Calculated properties

Al4AsSb3 (space group R3m, no. 160), (0001) in-plane biaxial strain of +3%, no out-of-plane cell relaxation; PBE (remark: doubtful: the gap is so narrow that the bands may be inverted); hole effective mass (harmonic mean over directions): 0.419 mₑ
MgZn3O4 (space group Cm, no. 8), (100) in-plane biaxial strain of -4.5%, no out-of-plane cell relaxation; PBE; hole effective mass (harmonic mean over directions): 0.772 mₑ; mean in-plane stress (negative in compression): -15.47 GPa
RbH8InN4 (space group P4/n, no. 85), biaxially strained by +1.5% in the (001) plane; PBEsol; hole effective mass (harmonic mean over directions): 2.946 mₑ; E_strained − E_unstrained: -0.158 meV/atom; mean in-plane stress (negative in compression): 0.066 GPa
Ca2PbSnO6 (space group Pmm2), on the lattice of Ca2TiSnO6; PBE (remark: doubtful); hole effective mass (harmonic mean over directions): 1.748 mₑ
rock-salt CaO (space group Fm-3m), at 4 GPa; PBEsol; hole effective mass (harmonic mean over directions): 0.814 mₑ; G_H: 86.32 GPa; modulus of elasticity (Hill average): 212.9 GPa; single-crystal elastic constant C11: 268.0 GPa; single-crystal elastic constant C12: 65.63 GPa; vs experiment: CaO (B1, Fm-3m) at ambient pressure: C12 = 62.4 GPa (single crystal, 295 K); CaO (Fm-3m) at ambient pressure: Young's modulus = 181 GPa (polycrystal, 273 K); CaO (cubic, Fm-3m) at ambient pressure: C11 = 224 GPa; CaO (lime, Fm-3m) at ambient pressure: shear modulus = 80.59 GPa (298 K)
KTaO3 (space group Pm-3m), -3.6% biaxial strain in the (001) plane, other dimensions held; PBEsol (remark: doubtful); hole effective mass (harmonic mean over directions): 1.369 mₑ
SrPb3F8 (space group Pm-3m, no. 221); PBEsol (remark: doubtful); hole effective mass (harmonic mean over directions): 4.009 mₑ
GaP (gallium monophosphide) (space group R-3m, no. 166); mBJ; hole effective mass (harmonic mean over directions): 0.305 mₑ; vs experiment: GaP (sphalerite, F-43m): hole mass = 0.67 m_e
cubic antiperovskite Ca3NSb, biaxially strained by -1% in the (111) plane; r2SCAN; hole effective mass (harmonic mean over directions): 0.206 mₑ; E_strained − E_unstrained: 2.115 meV/atom; mean in-plane stress (negative in compression): -1.510 GPa
tetragonal lead(II) titanate (space group P4mm, no. 99), pressure: 10 GPa; PBEsol; hole effective mass (harmonic mean over directions): 0.410 mₑ
Zn2SnGeO6 (space group R3, no. 146); r2SCAN; hole effective mass (harmonic mean over directions): 2.385 mₑ
zinc-blende aluminum monophosphide; PBE; hole effective mass (harmonic mean over directions): 0.347 mₑ
cubic zinc telluride, (110) in-plane biaxial strain of -1.5%, no out-of-plane cell relaxation; PBEsol+D3(BJ); hole effective mass (harmonic mean over directions): 0.199 mₑ; E_strained − E_unstrained: 5.220 meV/atom; mean in-plane stress (negative in compression): -2.113 GPa; vs experiment: unstrained ZnTe (zinc blende, F-43m): hole mass = 0.6 m_e (single value)
SiGe5N8 (space group Pm, no. 6), biaxially strained by -3% in the (010) plane; PBEsol (remark: doubtful); hole effective mass (harmonic mean over directions): 1.311 mₑ; E_strained − E_unstrained: 29.93 meV/atom
Li2CN2 (space group I4/mmm); rSCAN; hole effective mass (harmonic mean over directions): 1.142 mₑ
HfSiC2 (space group P3m1, no. 156), biaxially strained by -1.6% in the (0001) plane; TASK; hole effective mass (harmonic mean over directions): 0.590 mₑ
zinc-blende boron monoarsenide, biaxially strained by +2.4% in the (001) plane; r2SCAN; hole effective mass (harmonic mean over directions): 0.205 mₑ; E_strained − E_unstrained: 14.77 meV/atom; mean in-plane stress (negative in compression): 7.184 GPa
rock-salt strontium monosulfide, -1% strain applied along the [001] axis; PBEsol; hole effective mass (harmonic mean over directions): 0.499 mₑ; G_H: 35.13 GPa; modulus of elasticity (Hill average): 86.90 GPa; E_strained − E_unstrained: 1.048 meV/atom; stress along the uniaxial loading direction (positive for tension): -1.253 GPa
ZnSnO2 (space group P4mm), at 6 GPa; PBE+D2 (remark: doubtful); hole effective mass (harmonic mean over directions): 0.490 mₑ
Si2GeO6 (space group C222, no. 21), biaxially strained by +1.2% in the (100) plane; PBEsol (remark: doubtful); hole effective mass (harmonic mean over directions): 2.711 mₑ
B4 zinc monoxide, biaxially strained by +1.2% in the (0001) plane; GLLB-SC; hole effective mass (harmonic mean over directions): 0.796 mₑ; vs experiment: unstrained ZnO (wurtzite, P63mc): hole mass = 0.59 m_e
wurtzite BeTe (space group P63mc); PBE; hole effective mass (harmonic mean over directions): 0.341 mₑ
B2NP (space group P3m1), -1.5% biaxial strain in the (0001) plane; GFN1-xTB (tight binding); hole effective mass (harmonic mean over directions): 0.367 mₑ; E_strained − E_unstrained: 6.597 meV/atom; mean in-plane stress (negative in compression): -8.113 GPa
Al8Te2Se3S3 (space group Cm, no. 8); r2SCAN+D3(BJ); hole effective mass (harmonic mean over directions): 0.695 mₑ